DFT results

Sn4SeS3Te4 (Cm) by rev-vdW-DF2 => volume of the unit cell 672.6 Å³, number of formula units Z 2